DFT results

[rVV10] NiMgS₂ (P-4m2, #115): cell volume V (4 atoms) = 76.82 Å³
[rev-vdW-DF2] W₄S₂Se₅Te (P3m1, #156): unit cell volume = 245.5 Å³, number of formula units Z = 1, volume per atom = 20.46 Å³
[CHGNet 0.3.0 (machine-learned potential)] orthorhombic MnCoSi (Pnma): cell volume = 142.7 Å³, number of formula units Z = 4
[vdW-DF-C09] Ni3Zn3Al (R-3m): unit cell volume (hexagonal axes) = 266.0 Å³, number of formula units Z = 3
[DFT-r2SCAN] Ag₂MgSiS₄ (Pc, #7): unit cell volume = 347.5 Å³, number of formula units Z = 2
[DFT-PBEsol] Ni₄BPb (P4/mmm, #123): volume of the unit cell = 76.09 Å³, number of atoms in the cell = 6, volume per atom = 12.68 Å³
[DFT-PBEsol] Mg₂ZrGeN₄ (P2/m, #10): cell volume V (8 atoms) = 84.00 Å³
[DFT-r2SCAN] Sr2PbS4 (P21/m): unit cell volume (14 atoms) = 392.6 Å³
[PET-MAD-S 1.6 (machine-learned potential)] Au₃In (Pmmn, #59): volume of the conventional unit cell (Z = 2) = 149.3 Å³, volume per atom = 18.66 Å³
[DFT-r2SCAN] ZrRh₄Ir (Cmmm, #65): volume of the unit cell = 177.8 Å³, number of atoms in the cell = 12
[DFT-r2SCAN] Sc₂Ta₄Zn₃C₃ (C2/c, #15): conventional cell volume = 714.7 Å³, number of atoms in the cell = 48
[r2SCAN+U] AgNiCoF₆ (P4₂/m, #84): unit-cell volume (18 atoms) = 230.6 Å³
[PET-OMat-S (machine-learned potential)] Ca2RhLiN (P4/mmm): volume of the unit cell = 98.07 Å³, number of atoms in the cell = 5
[DFT-r2SCAN] Ni2O3 (R-3c): volume of the unit cell (hexagonal axes, Z = 6) = 267.0 Å³
[DFT-PBEsol] LaY₂ScO₆ (P3m1, #156): conventional cell volume = 133.2 Å³, number of formula units Z = 1, volume per atom = 13.32 Å³
[DFT-r2SCAN] La₂AgAuSi₂ (C2/m, #12): unit cell volume (24 atoms) = 564.5 Å³